r2SCAN meta-GGA predicts that Al5CoPd3Pt (Pmm2) (remark: another spin order may be lower) has a net moment of 0.89 μB/formula unit. r2SCAN meta-GGA predicts that Y3Ir4Ga4 (Immm) has a net magnetic moment of 0.00 μB/formula unit. r2SCAN meta-GGA gives tetragonal ScAu4 (I4/m) a magnetic moment per formula unit of 0.00 μB. HSE06+D3 predicts that ZnGa2GeN4 (Pmn21) has a net magnetic moment of 0.00 μB per formula unit. r2SCAN+rVV10 gives monoclinic Sr2SnSe3 (C2/m) a net moment of 0.00 μB per formula unit. r2SCAN meta-GGA gives InRuO4 (P21/c) a net moment of 0.00 μB per formula unit. r2SCAN meta-GGA predicts that orthorhombic Ni2InGa (Pmm2) has a magnetic moment per formula unit of 0.00 μB. r2SCAN+U predicts that triclinic Y16Mo15O46(SO2) (P1) has a net moment of 2.00 μB/formula unit. DFT (PBE) predicts that hexagonal barium disilicide (P6/mmm) has a total spin moment of 0.00 μB/formula unit. r2SCAN meta-GGA gives monoclinic Ag6SeF5 (C2/m) a total spin moment per formula unit of 0.00 μB. r2SCAN meta-GGA gives orthorhombic K2MnBi2 (Ibam) a net moment per formula unit of 3.0 μB. DFT-LDA predicts that Cr3AlO4Cl4 (Amm2) (remark: another spin order may be lower) has a magnetic moment of 9.0 μB per formula unit.